(001)-oriented Ba<sub>3</sub>P<sub>3</sub>N<sub>7</sub> surface (P2/c), terminated by Ba over PN, from the bulk band edges; r²SCAN; surface ionization potential (IP) 3.40 eV
CoPt5 (Cmmm); r²SCAN; cell volume per atom 14.8 Å3/atom
Y<sub>2</sub>Te (Pnma); r2SCAN+rVV10; net spin moment μ<sub>S</sub> from a spin-orbit calculation 0.50 μB per formula unit
BiFe<sub>2</sub>Si<sub>2</sub>O<sub>9</sub> (P1); r2SCAN+U+rVV10; energy above the convex hull 82 meV atom⁻¹; mass density 4.97 g/cm3; E<sub>form</sub> (SOC) -2.097 eV/atom
Ba2Si (Pnma), Si vacancy, in the growth that favours it most; r2SCAN with HSE06 band edges (remark: further charges may be stable); formation energy E<sub>f</sub> of the defect with charge +2 for a Fermi level at the top of the valence band -0.28 eV; formation energy E<sub>f</sub> of the defect with charge +1 for a Fermi level at the top of the valence band 0.01 eV; formation energy E<sub>f</sub> of the defect with charge 0 for a Fermi level at the top of the valence band 0.31 eV
ordered Sr<sub>0.5</sub>Ca<sub>0.5</sub>F<sub>2</sub> (P4/mmm); mBJ; calculated bandgap 10.20 eV
BiMn<sub>2</sub>ScO<sub>6</sub> (R3); r2SCAN+U; energy above the convex hull 74 meV atom⁻¹; mass density 6.52 g/cm3; E<sub>form</sub> (SOC) -2.228 eV/atom
alpha-GeTe (R3m), point defect Mn<sub>Ge</sub>; r2SCAN+rVV10 with HSE06 band edges; number of unpaired electrons in the 0 charge state 5
BiVO<sub>4</sub> (Pnna); r2SCAN shifted to the HSE06 gap; refractive index n along [100] at λ = 589 nm 2.44; index of refraction along b at a wavelength of 589 nm 2.62; index of refraction along c at a wavelength of 589 nm 2.64 [expt.: BiVO4 (phase not stated): refractive index 2.45 (at 670 nm, mean index)]
GdPd<sub>2</sub>O<sub>4</sub> (I4<sub>1</sub>/a); r²SCAN; absolute value of the nuclear quadrupole coupling constant of oxygen 6.01 MHz; highest O NQR frequency 1.71 MHz
KFeNpN<sub>3</sub> (P-1); r2SCAN shifted to the HSE06 gap; calculated absorption onset relative to the band gap 0.00 eV; maximum theoretical PV efficiency for a 0.5-micrometer-thick absorber (direct absorption only) 31.2 %
Y<sub>6</sub>GaP<sub>2</sub>S<sub>3</sub> (C2/m); r²SCAN; unscreened free-carrier plasma energy ħω_p 3.24 eV; minimum principal-axis bare plasma energy ħω_p,min 3.06 eV; energy of the lowest-lying plasmon 16.78 eV; solar absorptivity of the opaque material 59 %; VLT (10 nm film) 56 %; spectral width of the hyperbolic regime 0.00 eV
Gd2Co7-type Y<sub>2</sub>Ni<sub>7</sub>; r²SCAN; cell volume per atom 13.8 Å3/atom
BaAg3Ga2 (Cmcm); r²SCAN; resistivity–mean free path product along the worst axis 26.1 ×10⁻¹⁶ Ω m²
Sc3ZrSn2C2 (P3m1); r²SCAN; modulus of rigidity 74.5 GPa; E-modulus 182 GPa; Poisson coefficient 0.22; mass density 5.57 g/cm3; bulk modulus under hydrostatic loading 109 GPa; elastic anisotropy index Aᵁ 0.05
CaMg<sub>2</sub>PAs (P3m1); LDA; Debye temperature derived from elastic moduli 448.8 K